Calculated properties

La2NiGa8 in P4/mmm; r²SCAN; average volume of lanthanum atoms by Bader partitioning 21.1 Å3; average volume of nickel atoms by Bader partitioning 14.9 Å3; average volume of gallium atoms by Bader partitioning 20.2 Å3
Ba4Bi3FeO12 in Im-3m; r2SCAN+U; average volume of barium atoms by Bader partitioning 23.2 Å3; average volume of bismuth atoms by Bader partitioning 13.2 Å3; average volume of iron atoms by Bader partitioning 8.0 Å3; average volume of oxygen atoms by Bader partitioning 14.0 Å3